DFT results

Crystal & Symmetry & System & Method & Remark & Electron effective mass [m_e] \\
\hline
CsTlNiSe$_{2}$ & Imm2 & - & r²SCAN+rVV10 & - & 0.61 \\
SrGeRuO$_{5}$ & C2/c & - & r2SCAN & - & 1.00 \\
CrPaGe$_{2}$O$_{8}$ & I$\bar{4}$m2 & - & r²SCAN+U & - & 3.70 \\
CuBeGaSe$_{3}$ & Cm & - & r2SCAN & - & 0.18 \\
Y$_{3}$O$_{3}$S & R$\bar{3}$ & - & r2SCAN & - & 0.63 \\
Cs$_{2}$PdPt$_{2}$S$_{4}$ & Fmmm & - & r²SCAN+rVV10 & - & 1.50 \\
K2NiF4-type dicalcium germanate & - & - & PBEsol+D3 & - & 0.41 \\
AsFBr$_{2}$ & Cm & - & mTASK & - & 1.50 \\
Sc$_{3}$O$_{4}$Br & P4/mmm & - & WC & doubtful & 0.97 \\
Cs$_{4}$NaAg$_{3}$F$_{12}$ & I4/mmm & - & r2SCAN & - & 1.50 \\
C$_{2}$H$_{4}$O$_{2}$SSe & Pc & under 3 GPa pressure & rev-vdW-DF2 & - & 0.88 \\
C12H16NiO2S8 & P-1 & - & r²SCAN+D3(BJ) & doubtful & 2.52 \\
Fe$_{2}$TiO$_{4}$ (ferrous orthotitanate) & P2$_{1}$ & - & r²SCAN+U & - & 5.40 \\
LiHg$_{2}$InSe$_{2}$S$_{2}$ & P$\bar{4}$ & +2% biaxial strain parallel to (001), zero out-of-plane strain & mBEEF & - & 0.15 \\
Rb$_{3}$PrPm$_{2}$Te$_{6}$ & C2/m & - & r²SCAN+rVV10 & - & 0.49 \\
WMo3Te2Se6 & P-6m2 & - & r²SCAN+rVV10 & - & 0.78 \\
Na$_{4}$SmTm$_{3}$Te$_{8}$ & R$\bar{3}$m & - & r²SCAN+rVV10 & - & 0.49 \\
CsYMnBr6 & P312 & - & LDA & doubtful & 4.80 \\
Rb$_{2}$ZrI$_{3}$Br$_{3}$ & R3m & (1+1) SL & LDA & doubtful & 0.82 \\
Si$_{9}$Ge$_{3}$N$_{16}$ & P1 & - & LDA & doubtful & 0.73 \\
AlIn$_{3}$O$_{6}$ & R3 & - & LDA & - & 0.21 \\
Ca$_{2}$Ga$_{2}$O$_{5}$ & Ima2 & - & r2SCAN & - & 0.34 \\
C$_{2}$H$_{6}$N$_{4}$Se$_{2}$ & P2$_{1}$/c & - & LDA & - & 3.75 \\
Ba2PtSe & R-3m & - & TASK & - & 0.40 \\
InSbSe & Pm & - & r²SCAN+D3(BJ) & - & 0.36 \\
TlPb$_{2}$InBr$_{6}$ & R3 & - & r²SCAN+rVV10 & - & 1.20 \\
Cs$_{3}$BiV$_{2}$O$_{8}$ & P$\bar{3}$m1 & - & r2SCAN & - & 6.70 \\
InAlN$_{2}$ & Pmc2$_{1}$ & - & r2SCAN & - & 0.21 \\
CaTi(SO$_{4}$)$_{3}$ & R3c & - & r2SCAN & - & 7.60 \\
CdAlSbTe & R3m & - & r²SCAN+rVV10 & - & 0.11 \\
ZnCoCm2O6 & R-3 & - & r²SCAN+U & - & 2.00 \\
C$_{30}$H$_{28}$S$_{2}$ & P$\bar{1}$ & - & r²SCAN+rVV10 & - & 8.60 \\